Simulation summary

Task: estimate the r²SCAN result for SbTe5 (No. 10).
Answer: average screening-induced shift of the tellurium 3d5/2 level -0.10 eV